According to r2SCAN+rVV10, CuGeMg2Se4 in I-42m, No. 121 has a number of electrons in occupied 3d states per Cu atom of 9.8, an occupied Cu 3d band center relative to the Fermi level of -2.24 eV, a number of electrons in occupied 4s states per Ge atom of 1.7, an occupied Ge 4s band center relative to the Fermi level of -8.31 eV, a number of electrons in occupied 4p states per Ge atom of 2.0 and a number of electrons in occupied 4p states per Se atom of 5.0.

At the r2SCAN+rVV10 level, AlCl9N3P3 in Pmn21, No. 31 shows a number of electrons in occupied 3p states per Cl atom of 5.3 and an occupied Cl 3p band centre relative to the VBM of -2.10 eV.